DFT results

* Y2FePt4Si3 in P-4m2: r2SCAN meta-GGA total magnetic moment per formula unit 0.00 μB
* tetragonal UV₄P₂ in P4₂/mnm, tetragonal: r2SCAN meta-GGA total magnetic moment per formula unit 0.00 μB
* orthorhombic K₂NiPt₂Se₄ in Fmmm, orthorhombic: r2SCAN+rVV10 total magnetic moment per formula unit 0.00 μB
* orthorhombic Mo₂COS in Cmcm, orthorhombic: r2SCAN meta-GGA total magnetic moment per formula unit 0.00 μB
* tetragonal FeCoNi₃ in I4mm, tetragonal: r2SCAN meta-GGA (remark: another spin order may be lower) total magnetic moment per formula unit 6.79 μB
* GaSbO3 in P21/c: HSE06 hybrid DFT total magnetic moment per formula unit 0.00 μB
* trigonal MoVS₄ in P3̄m1, trigonal: PBE+D3(BJ) (remark: another spin order may be lower) total magnetic moment per formula unit 0.76 μB
* Cu2Sb-type manganese aluminum germanide in P4/nmm, tetragonal: r2SCAN meta-GGA total magnetic moment per formula unit 2.37 μB
* hexagonal molybdenum monoboride (MoB) in P6̄m2, hexagonal: r2SCAN meta-GGA total magnetic moment per formula unit 0.00 μB
* tetragonal Co₅PtNi₂ in I4/mmm, tetragonal: DFT-LDA (remark: another spin order may be lower) total magnetic moment per formula unit 9.96 μB
* C10H8Cl2CuI2N2 in P-1: EV93 (remark: other calculations of this phase find no net moment) total magnetic moment per formula unit 1.00 μB
* trigonal Co₃NiAg₄Cu₈ in P3m1, trigonal: DFT-LDA (remark: another spin order may be lower) total magnetic moment per formula unit 5.14 μB